## RbNaZn2Sb2 (space group P-3m1, #164)
r2SCAN+rVV10 results
shear elastic modulus: 22.1 GPa
Young's modulus: 53.4 GPa
Poisson's coefficient ν: 0.21
mass density: 4.65 g/cm^3
bulk modulus (K): 24.2 GPa
universal anisotropic index: 2.1

## Ca2Fe12As7 (space group Pm, #6)
r2SCAN results
iron 3d occupation number per atom: 6.7
occupied Fe 3d band center relative to the Fermi level: -2.97 eV
arsenic 4s occupation number per atom: 1.7
occupied As 4s band center relative to the Fermi level: -12.40 eV
arsenic 4p occupation number per atom: 4.2
occupied As 4p band center relative to the Fermi level: -4.53 eV